First-principles data

4H-SiC (P63mc)
functional: MACE-MPA-0 (machine-learned potential)
unit cell volume: 84.64 Å³
number of atoms in the cell: 8
volume per atom: 10.58 Å³

Lu2InSn3O6 (C2/m, No. 12)
functional: MACE-MPA-0 (machine-learned potential)
unit cell volume: 399.1 Å³
number of atoms in the cell: 24

Hf2VPt (P4/mmm)
functional: PBEsol
unit cell volume: 69.11 Å³
number of atoms in the cell: 4

ScCu2Si2 (I4/mmm)
functional: r2SCAN
unit cell volume: 144.9 Å³
number of formula units Z: 2
volume per atom: 14.49 Å³

RhSe2 (Pnma, No. 62)
functional: r2SCAN
unit cell volume: 471.8 Å³
number of atoms in the cell: 24

PtBiSb (P213)
functional: r2SCAN
unit cell volume: 292.6 Å³
number of atoms in the cell: 12
volume per atom: 24.38 Å³

PbSe2 (I4/mcm, No. 140)
functional: r2SCAN
unit cell volume (Z = 4): 327.4 Å³

Cs2NaAsBrCl5 (I4mm, No. 107)
functional: r2SCAN
unit cell volume (20 atoms): 601.5 Å³
volume per atom: 30.07 Å³

scheelite SrWO4 (I41/a, No. 88)
functional: r2SCAN
unit cell volume (24 atoms): 352.0 Å³
volume per atom: 14.67 Å³

Fe4Si3Ge5 (C2, No. 5)
functional: PBEsol
unit cell volume: 372.6 Å³
number of formula units Z: 2

Zr3Si3N8 (R3, No. 146)
functional: PBEsol
unit cell volume (hexagonal axes): 489.0 Å³
number of formula units Z: 3

Ga3AlP4 (Cm, No. 8)
functional: r2SCAN
unit cell volume: 325.1 Å³
number of formula units Z: 2

LaZnP (Cmcm)
functional: HSE06
unit cell volume: 250.3 Å³
number of formula units Z: 4

CaMg2NP (P4/mmm, No. 123)
functional: PBEsol
unit cell volume: 81.79 Å³
number of formula units Z: 1

fluorite-type CoSi2
functional: optB88-vdW
unit cell volume: 155.2 Å³
number of formula units Z: 4

YbCu2P2 (I4/mmm, No. 139)
functional: r2SCAN
unit cell volume (Z = 2): 151.7 Å³
volume per atom: 15.17 Å³

InGa3NAs3 (Pm)
functional: WC
unit cell volume (8 atoms): 167.9 Å³

BaIrRhO6 (P312, No. 149)
functional: optPBE-vdW
unit cell volume: 137.4 Å³
number of atoms in the cell: 9

antiperovskite Sc3InN (Pm-3m)
functional: PET-OMat-S (machine-learned potential)
unit cell volume: 89.47 Å³
number of formula units Z: 1

Ti3S (Cmcm, No. 63)
functional: HSE06
unit cell volume: 236.7 Å³
number of formula units Z: 4
volume per atom: 14.79 Å³

ordered Zn0.75Hg0.25S0.5Se0.5 (Cm, No. 8)
functional: r2SCAN
unit cell volume: 362.4 Å³
number of atoms in the cell: 16
volume per atom: 22.65 Å³

Na2MgSi5O12 (C2, No. 5)
functional: r2SCAN
unit cell volume (Z = 2): 402.8 Å³
volume per atom: 10.07 Å³

CaFeCoP2 (I-4m2)
functional: rMS-RPBEl
remark: doubtful: it relaxed to a cell whose proportions differ from the given one's by over 8%
unit cell volume (Z = 2): 151.5 Å³

Zr2IrP (P21/m, No. 11)
functional: PBEsol
unit cell volume (8 atoms): 141.4 Å³
volume per atom: 17.67 Å³

SbIn2Bi3 (P-6m2, No. 187)
functional: PBE
unit cell volume: 194.4 Å³
number of formula units Z: 1

BaMgGa3 (F222, No. 22)
functional: OFR2
unit cell volume: 456.6 Å³
number of formula units Z: 4

L12 Pt3Cd
functional: HSE06
unit cell volume: 63.95 Å³
number of formula units Z: 1
volume per atom: 15.99 Å³

Ti2Sn3S4Se6 (Cm, No. 8)
functional: rVV10
unit cell volume (Z = 2): 726.4 Å³
volume per atom: 24.21 Å³

RDA (RbH2AsO4) (I-42d, No. 122)
functional: r2SCAN
unit cell volume: 448.3 Å³
number of atoms in the cell: 32

Hg2ZnSe3 (Cc)
functional: r2SCANh
unit cell volume: 643.9 Å³
number of atoms in the cell: 24
volume per atom: 26.83 Å³

PtPd (I41/amd, No. 141)
functional: EAM (force field)
unit cell volume (8 atoms): 117.8 Å³

PtAg3 (Pm-3m, No. 221)
functional: PET-OMat-S (machine-learned potential)
unit cell volume: 68.12 Å³
number of formula units Z: 1